## rock salt InP [Fm-3m]
GGA-PBEsol results
mean linear thermal expansion coefficient at 300 K: 16.20 10⁻⁶/K
mean Grüneisen parameter at 300 K: 2.105
heat capacity at constant pressure at 300 K: 49.72 J/(mol K)
entropy at 298.15 K: 74.20 J/(mol K)
measured: InP (F-43m): linear thermal expansion coefficient = 4.55 10⁻⁶/K, Grüneisen parameter = 0.6 (high-temperature value, thermal expansion), standard entropy = 59.8 J/(mol K) (298 K); InP (cubic, F-43m): heat capacity = 45.4 J/(mol K) (300 K)